DFT results

Calculations on Ba2GaSnN in P21/m with r²SCAN+rVV10 yield an elastic stiffness C44 of 27.7 GPa, an elastic stiffness C55 of 22.6 GPa, an elastic stiffness C66 of 20.7 GPa, an elastic stiffness C15 of 4.7 GPa, an elastic stiffness C25 of 1.0 GPa and an elastic stiffness C35 of 6.9 GPa.

With r²SCAN+rVV10, we obtain for C12H9NO4 in P-1 a principal EFG component V_zz at the N site of -7.13 ×10²¹ V/m², an EFG asymmetry (N) of 0.23, a magnitude of e²qQ/h at the N site of 3.52 MHz and a highest ν_NQR(N) of 2.84 MHz.

Calculations on Ga2GeTe4 in I-4m2 with PBEsol yield a V/N of 26.4 A^3/atom.

Calculations on Bi₁₂FeO₂₀ in I222 with r²SCAN+U and HSE06 yield a maximum squared thickness-shear coupling factor of 19.9 %, a highest e_31,f under substrate clamping of 2.28 C/m² and a maximum thin-film energy harvesting figure of merit of 10.2 GPa.

Calculations on RuAl₆ in Cmcm with r2SCAN yield a mean phonon frequency ⟨ω⟩ for Ru atoms of 186 cm⁻¹ and a mean phonon frequency ⟨ω⟩ for Al atoms of 251 cm⁻¹.

With HSE06, we obtain for C on O's site in monoclinic HfO2 in P21/c a magnetic moment (q = +4) of 0 μ_B, a magnetic moment (q = +3) of 1 μ_B, a magnetic moment (q = +1) of 1 μ_B and a magnetic moment (q = -2) of 0 μ_B.

Calculations on Ag₇O₈(NO₃) in Fmm2 with r2SCAN yield a 4d-projected local density of states at the Fermi level per eV per silver atom of 0.43, a 2p-projected local density of states at the Fermi level per eV per nitrogen atom of 0.006 and a 2p-projected local density of states at the Fermi level per eV per oxygen atom of 0.37.

Calculations on Ca₄Ni₄AlCd in Pmmm with PET-OMat-S (machine-learned potential) yield a ΔH_f of -0.26 eV/atom.

Calculations on Nb4Si4BiSb3 in I4mm with PET-OMat-S (machine-learned potential) yield a ΔH_f of -0.35 eV/atom.

With AM05, we obtain for Al substituting for Mg (next to 2 Ag, 1 Au, 5 La and 4 Mg) in Mg4La2AuAg in Amm2 (1 in 16) a density of states within about 0.4 eV of the Fermi energy of 0.637 states/eV per atom.

Calculations on Zr3Rh2PtAl3 in P-62m with r2SCAN yield an intensity reflection coefficient at 450 nm of 54 %, an intensity reflection coefficient at 550 nm of 57 %, an intensity reflection coefficient at 633 nm of 60 % and an intensity reflection coefficient at 650 nm of 60 %.

Calculations on the (110) surface of rubidium tetrachloromanganate(II) (Rb₂MnCl₄) in I4/mmm (top layer half a plane of Cl, then Rb₂MnCl₂, from the bulk band edges) with HSE06 yield a surface electron affinity of 1.94 eV.

With r2SCAN, we obtain for Sc3Rh4In in R-3m a 5p-projected electron count per In site in the occupied bands of 2.3 and a centre of gravity of the occupied In 5p states with respect to the Fermi energy of -3.51 eV.

With r²SCAN+D3(BJ), we obtain for HfSnS₃Se in Pm (remark: without LO-TO splitting) a maximum zone-center phonon frequency (no LO-TO splitting) of 327 cm⁻¹.

Measurements on CaSiO3 (P-1) find a density of 2.909 g/cm³ (wollastonite, 298 K, X-ray). With r2SCAN, we obtain for breyite (CaSiO3) in P-1 a density of 3.08 g/cm3, a formation energy ΔE_cp relative to the most competing phases of 14 meV per atom and an E_coh of 6.30 eV/atom.

Calculations on ordered Ga₀.₅Al₀.₅O in R3̄m with r2SCAN yield a ΔH_f of -2.41 eV/atom.

With r2SCAN, we obtain for SrLa2O4 in Cmcm a bulk modulus B_0 of 100 GPa.

Calculations on ZrO₂(100) (P4₂/nmc) on BiGaO₃(001) (Pcca), lattice match 3 with r²SCAN+rVV10 yield a work of separation of 1.14 J/m², a shortest distance across the interface of 2.08 angstrom and an interface dipole barrier of -0.0704 eV.

Calculations on anti-Th3P4-type Pr₄Bi₃(100) (top layer half a plane of Bi, then 2 Pr) with r²SCAN+rVV10 yield a direction-averaged surface stress (tensile positive) of 0.3 N/m.

With r2SCAN, we obtain for BaGdAuS₃ in Cmcm a magnitude of e²qQ/h at the Gd site of 186 MHz and a highest ν_NQR(Gd) of 93.4 MHz.

Calculations on a missing antimony atom in Sb₄(P₂Se₆)₃ in P2₁/c (Wyckoff 4e, x = 0.39, y = 0.21, z = 0.64) with r²SCAN+rVV10 with HSE06 band edges (remark: further charges may be stable) yield a (2+/+) double donor level above the valence band of 0.23 eV, a (2+/+) double donor level below the conduction band of 1.84 eV, a (+/−) transition level above the valence band of 0.67 eV, a (+/−) transition level below the conduction band of 1.40 eV, a (−/3−) transition level above the valence band of 0.90 eV and a (−/3−) transition level below the conduction band of 1.17 eV.

Calculations on ScCu₃Ge₂ in C2/m with r2SCAN yield a 3d-projected local density of states at the Fermi level per eV per scandium atom of 0.51, a 3d-projected local density of states at the Fermi level per eV per copper atom of 0.10, a 4s-projected local density of states at the Fermi level per eV per germanium atom of 0.031 and a 4p-projected local density of states at the Fermi level per eV per germanium atom of 0.30.

With r²SCAN+rVV10, we obtain for Cs₂CoFeS₄ in Fddd (temp. 300 K) (remark: These force constants put the top of the spectrum at 387 cm⁻¹, where frozen waves give 444, so the fit is doubtful) a lattice component of thermal conductivity (κ_l) of 1.3 W/(m·K), a lattice contribution to thermal conductivity in the isotopically pure limit of 1.3 W/(m·K), a κ_lat (grain size 100 nm) of 1.1 W/(m·K), a phononic thermal diffusivity of 0.96 mm²/s, a C_V per unit volume of 1.35 MJ/(m³ K) and an anharmonic linewidth/frequency (heat-capacity-weighted, %) of 3.2.

Calculations on TiGeO₄ in P2₁/c with r²SCAN + spin-orbit coupling yield a relaxation-time-normalized electrical conductivity of the undoped crystal along its most conductive axis at 900 K of 4.4e-05 ×10¹⁸ per Ω m s, an electrical conductivity divided by relaxation time (undoped, second-best conducting axis, 900 K) of 2.7e-05 ×10¹⁸ per Ω m s and a smallest principal value of intrinsic σ/τ at 900 K of 2.7e-05 ×10¹⁸ per Ω m s.

Calculations on Mg₁₆CrAl₁₂ in R3m with r2SCAN yield a principal EFG component V_zz at the Cr site of 0.80 ×10²¹ V/m², an EFG asymmetry (Cr) of 0.07, a magnitude of e²qQ/h at the Cr site of 2.90 MHz and a highest ν_NQR(Cr) of 1.45 MHz.

With r2SCAN, we obtain for Li4Ce3YSe8 in R-3m an electron effective mass m* of 0.88 m_0.

Calculations on FeCo₂Pd₂Pt in Amm2 (double counting: fixed, bands: pbesol, kelvin: 600) with PBEsol+DMFT at 600 K with a fixed double counting yield a minimum of the magnetic-ion character at the VBM and at the CBM (DMFT, 0 if gapless or if the gap is set by a wide band) of 0.00 % and a mean persistent Fe moment (DMFT) of 2.86 μ_B.

With r2SCAN, we obtain for MgAuZn in Pnma a spin polarization P of the electric current (P < 0 for minority spin) of 0.00 %, a ħω_p (minimum over directions) of 6.60 eV, a largest principal plasma frequency of 7.29 eV, a product of bulk resistivity and electron mean free path of 10.7 10⁻¹⁶ Ω m², a ρλ along the best axis of 10.0 10⁻¹⁶ Ω m² and a highest ρλ among the transport axes of 12.0 10⁻¹⁶ Ω m².

With r2SCAN, we obtain for HfZn₃ in Pm3̄m a V/N of 16.0 A^3/atom.

Calculations on a neutral missing indium atom in CrVO4-type indium phosphate in Cmcm (under indium-rich conditions) with r2SCAN yield an unrelaxed defect formation energy of 10.99 eV and a change in net magnetic moment of 2.9 μ_B.

With r2SCAN, we obtain for LaIrSn₃ in Pmn2₁ a calculated band gap of 0.00 eV.

Calculations on interstitial cadmium in Ca₉CdO₁₀ in C2/m with r²SCAN with HSE06 band edges (remark: further charges may be stable) yield a ZPL (h⁺ capture at q = +1) of 4.19 eV.